1. CdSnAs₂(100) on an InGaAs₂(001) [zincblende (100)] substrate, coincidence cell 4: r2SCAN+rVV10 (remark: not checked against measurements) valence band offset (CdSnAs₂ relative to InGaAs₂) -0.05 eV, conduction band offset (CdSnAs₂ relative to InGaAs₂) -0.29 eV
2. TaPNCl₇ (space group P2₁/c), V_Cl× center, 4e site (0.21, 0.0, 0.41), under Cl-rich conditions: r2SCAN+rVV10 energy of formation 2.54 eV
3. La4N2S3 (space group C2/m), at 600 K: r2SCAN+rVV10 single-grain lattice thermal conductivity κl (a axis, 100 nm grain) 1.6 W/m-K, κL along b in a single 100 nm grain 3.3 W/m-K, phonon thermal conductivity in the c direction inside one 100 nm grain 2.0 W/m-K
4. Y3GeSe2 (space group Immm): DFT-r2SCAN G-modulus 51.3 GPa, E-modulus 126 GPa, Poisson's ratio 0.23, mass density 5.59 g/cm^3, incompressibility K 76.3 GPa, universal anisotropy factor AU 0.68
5. barium thorium vanadium oxide BaThV₂O₈ (space group P3̄m1): DFT-r2SCAN convex hull distance ΔE_hull 56 meV per atom, crystal binding energy relative to isolated atoms 6.49 eV per atom, mass density 4.51 g/cm^3, SOC-corrected formation energy -3.152 eV per atom
6. mercury beryllium telluride HgBe₄Te₄ (space group R3m): DFT-HSE06 calculated direct gap Eg^dir 2.41 eV
7. ordered K₀.₂₅Li₀.₇₅PaO₃ (space group Im3̄): r2SCAN + SOC spin-splitting energy ΔE (VB) 0.00 meV, coefficient α of the SOC-induced valence-band spin splitting 0.00 eV Å, magnitude of the conduction-band spin splitting 0.00 meV, k-linear conduction-band spin-splitting coefficient 0.00 eV Å
8. cadmium orthotellurate (space group R3̄): DFT-r2SCAN elastic constant C15 11.4 GPa
9. Pb₆MoO₆(BO₃)₂ (space group Cmcm): r2SCAN+rVV10 mh* along a 0.59 m0, hole effective mass along the c axis 1.1 m0, hole effective mass along the b axis 2.6 m0
10. Ca₅Ga intermetallic (space group P4/mmm): DFT-PBEsol DOS within ~0.2 eV of EF 0.988 states/eV per atom, Voigt–Reuss–Hill shear modulus 14.71 GPa, polycrystalline Young's modulus (Hill) 36.23 GPa, elastic stiffness constant C11 49.92 GPa, elastic stiffness constant C12 2.48 GPa, elastic stiffness constant C13 16.64 GPa
11. SrHgCd intermetallic (space group P6̄m2): DFT-r2SCAN avg. Bader charge (Sr) 1.38 e, avg. Bader charge (Hg) -0.97 e, avg. Bader charge (Cd) -0.42 e
12. aluminum, under +2.25% shear between [001] and [110]: DFT-PBEsol λe-ph 0.414, electron mean free path at 300 K 22.59 nm; vs experimental value: unstrained Al (Fm-3m): electron–phonon coupling constant 0.4 (approximate)
13. YSc₃Ga₄ intermetallic (space group P4/mmm): DFT-r2SCAN Y-4d N(EF) per eV per Y atom 0.48, Sc-3d N(EF) per eV per Sc atom 0.59, Ga-4s N(EF) per eV per Ga atom 0.046, Ga-4p N(EF) per eV per Ga atom 0.16
14. strontium gallium germanide Sr₂GaGe (space group Amm2), with the lattice vectors of Ca₂GaGe: DFT-r2SCAN average nearest-neighbor distance 2.847 Å, mean distance between the strontium site and the 7 closest atoms 3.175 Å
15. C15 LuRh₂, (111) facet, terminated by a half layer of Rh over Lu: DFT-r2SCAN surface energy 2.09 J/m^2
16. interface between Tl(0001) and La₂SiO₅(1̄01) (X1 oxyorthosilicate type): r2SCAN+rVV10 (remark: this method failed a lab check: a work of adhesion's change between two substrates) interfacial work of separation 0.50 J/m^2, Wad (capped at 2γ_metal) 0.50 J/m^2, wetting angle 87 degrees
17. TiN(100)/CaSnF₆(011̄2) interface: r2SCAN+rVV10 (remark: this method failed a lab check: work of separation) interfacial work of separation 1.00 J/m^2
18. NaBC (space group P6₃/mmc): Meep, on r2SCAN with the gap of HSE06 wire-grid PER at 248 nm 17.2 dB, wire grid polarizer transmission (248 nm) 43 %
19. RbTiTe2 (space group C2/c): PBEsol+DMFT at 600 K with a fixed double counting, paramagnetic DMFT spectral gap in the paramagnetic state 0.0 eV, largest instantaneous local magnetic moment along one axis from DMFT 1.69 Bohr magnetons, largest PM-state long-lived site magnetic moment along one axis calculated with DMFT 0.81 Bohr magnetons
20. BaZn₂Si₂O₇ (space group Cmcm), N_O center, 8g site at (0.19, 0.97, 0.25): r2SCAN with HSE06 band edges spectral width of the emission at T = 300 K (e⁻ capture, initial q = 0) 0.75 eV
21. chalcopyrite silver gallium telluride, Y_Ag center, 1 of 8 replaced: DFT-r2SCAN a-axis lattice constant 6.401 Å, c-axis lattice parameter 12.40 Å, doped-site bond distance d_avg, averaged over the 4 nearest neighbours 2.942 Å, relative change in mean atomic volume 3.581 %
22. rubidium thallium bismuth bromide RbTl₂BiBr₆ (space group R3): r2SCAN+rVV10 convex hull distance ΔE_hull 61 meV per atom, crystal binding energy relative to isolated atoms 2.78 eV per atom, mass density 5.09 g/cm^3, SOC-corrected formation energy -1.011 eV per atom
23. TiSn₃S₆Se₂ (space group C2), +1.6% biaxial strain in (100), no Poisson relaxation: DFT-r2SCAN calculated smallest valence-to-conduction band gap at the same k-point 0.577 eV
24. selenium dioxide (space group Pmc2₁): TASK E_onset (α = 10 μm⁻¹) 5.120 eV, R at 589 nm 10.19 %, index of refraction at 589 nm 1.938, Im(ñ) at 589 nm 0.000, index of refraction at 193 nm 2.191, Im(ñ) at 193 nm 1.054; vs experimental value: SeO2 (P42/mbc): refractive index 1.76 (at 589 nm)